Simulation summary

[r²SCAN] tantalum cobalt silicide TaCo6Si6 (space group P6/mmm, #191), (10-11) facet, d_slab = 3.6 Å: work function φ = 4.9 eV
[r²SCAN] calcium platinum antimonide CaPtSb (space group Pnma, #62), (001) facet, Ca termination above PtSb: work function φ = 2.9 eV